Calculated properties

[HSE06 + SOC] KSn(SO4)F (space group P-1, #2), mobile holes (h⁺): Seebeck coefficient at 900 K (doping 1e+18 per cm³) = 687 μV/K, Seebeck coefficient at 900 K (doping 1e+19 per cm³) = 488 μV/K, Seebeck coefficient at 900 K (doping 1e+20 per cm³) = 293 μV/K, Seebeck coefficient at 900 K (doping 1e+21 per cm³) = 115 μV/K
[r2SCAN + SOC] BiScV2O8 (space group P-3m1), electrons: Seebeck coefficient at 900 K (doping 1e+18 per cm³) = -731 μV/K, Seebeck coefficient at 900 K (doping 1e+19 per cm³) = -532 μV/K, Seebeck coefficient at 900 K (doping 1e+20 per cm³) = -334 μV/K, Seebeck coefficient at 900 K (doping 1e+21 per cm³) = -137 μV/K